Task: estimate the r2SCAN+rVV10 result for Rb2NaUTe4 (#10).
Answer: electric field gradient (EFG) Vzz at sodium nuclei 0.176 ×10²¹ V/m², EFG asymmetry (Na) 0.56, size of the Na NMR quadrupolar coupling CQ 0.441 MHz and highest-frequency Na NQR line 0.232 MHz

Q: What does DFT-PBEsol give for Au2In2S3Se (C2)?
A: The min. optical phonon freq. at Γ (imag. as negative) is 43.26 cm^-1.

Task: estimate the hybrid DFT (HSE06) result for AuUI6 (#12).
Answer: calculated bandgap 0.47 eV

Task: estimate the DFT (r2SCAN) result for La2IrAu (#166).
Answer: reflectance trough wavelength 490 nm and dip reflectance 37 %

Q: What does DFT (r2SCAN) give for Ra2ZrSnO6 (#225)?
A: The energy separation between the two highest valence bands is 0.00 eV.

Q: What does DFT (r2SCAN) give for ZrTi3Rh6 (#11)?
A: The plasma frequency ωp is 2.59 eV, the square root of the mean-square Fermi velocity is 2.62 ×10⁵ m/s, the figure of merit ρ0λ is 21.0 ×10⁻¹⁶ Ω m², the minimum plasma frequency is 2.44 eV, the maximum plasma frequency is 2.70 eV and the ρλ product along the best axis is 18.9 ×10⁻¹⁶ Ω m².

Q: What does DFT (r2SCAN) give for Ba5Au2Ge2 (#64)?
A: The density of states at the Fermi energy including spin-orbit interaction is 0.76 per eV per atom.

Task: estimate the DFT (r2SCAN) result for Y3NiPt2In3 (#189).
Answer: absorptive part of the interband relative permittivity at 0.5 eV 32, absorptive part of the interband relative permittivity at 0.75 eV 25, absorptive part of the interband relative permittivity at 1 eV 20, absorptive part of the interband relative permittivity at 1.25 eV 29, absorptive part of the interband relative permittivity at 1.5 eV 24 and absorptive part of the interband relative permittivity at 2 eV 20

Q: What does DFT (r2SCAN) give for Al2Mo3N6 (#193)?
A: The ΔEf is -0.97 eV per atom.

Q: What does DFT (r2SCAN) give for IrSiTe (#14) (at 600 K)?
A: The lattice thermal conductivity κL is 13 W/(m·K), the isotopically pure lattice thermal conductivity is 13 W/(m·K), the lattice thermal conductivity of a polycrystal with 100 nm grains is 7.3 W/(m·K), the lattice thermal diffusivity αL is 6.3 mm²/s, the constant-volume heat capacity is 2.07 MJ/(m³ K) and the heat-capacity-weighted anharmonic linewidth-to-frequency ratio in percent is 0.97.

Task: estimate the r2SCAN with HSE06 band edges result for Nb2AlC/Si (111) (remark: this method failed its lab check).
Answer: barrier height ΦBn 0.40 eV and barrier height ΦBp 0.72 eV

Q: What does HSE06 + SOC give for holes in the valence band of YAsSe (#62)?
A: The maximum PF/τ at 300 K with a Seebeck coefficient of at least 100 μV/K in magnitude is 9.7 ×10¹⁰ W/(m K² s).